Calculated properties

CrB-type scandium monosilicide, Si 2p3/2 core level by HSE -> binding energy E_B (E_F = 0) 98.79 eV
triclinic PtNi₇Si₈ (P-1), Si 2p core level, reference: silicon, in space group 227 by r²SCAN -> binding energy E_B (E_F = 0) 99.43 eV, XPS chemical shift 0.64 eV, initial-state core-level shift 1.02 eV, relaxation contribution to the binding energy shift -0.38 eV
CoNiSi4 (P4/mmm), Ni 2p core level, reference: NiAl, in space group 221 by r²SCAN -> binding energy E_B (E_F = 0) 854.21 eV, XPS chemical shift 1.41 eV, initial-state core-level shift 1.16 eV, relaxation contribution to the binding energy shift 0.25 eV
cubic WTi₃N₄ (Pm-3m), Ti 2p core level, reference: titanium, in space group 194 by r²SCAN -> binding energy E_B (E_F = 0) 454.70 eV, XPS chemical shift 0.90 eV, initial-state core-level shift 1.08 eV, relaxation contribution to the binding energy shift -0.18 eV
δ-MoN (P63mc), N 1s core level, reference: TiN, in space group 225 by r²SCAN -> binding energy E_B (E_F = 0) 397.52 eV, XPS chemical shift 0.35 eV, initial-state core-level shift 0.49 eV, relaxation contribution to the binding energy shift -0.14 eV
TaN (P-62m), N 1s core level, reference: TiN, in space group 225 by r²SCAN -> binding energy E_B (E_F = 0) 398.00 eV, XPS chemical shift 0.83 eV, initial-state core-level shift 0.51 eV, relaxation contribution to the binding energy shift 0.32 eV
cubic Ga₄Mn (Im-3m), Ga 2p core level, reference: gallium, in space group 64 by r²SCAN -> binding energy E_B (E_F = 0) 1116.42 eV, XPS chemical shift 0.02 eV, initial-state core-level shift -0.03 eV, relaxation contribution to the binding energy shift 0.05 eV
antiperovskite Sr3SnO (Pm-3m), Sn 3d core level, reference: white tin, in space group 141 by r²SCAN -> binding energy E_B (E_F = 0) 484.19 eV, XPS chemical shift -0.71 eV, initial-state core-level shift -1.02 eV, relaxation contribution to the binding energy shift 0.31 eV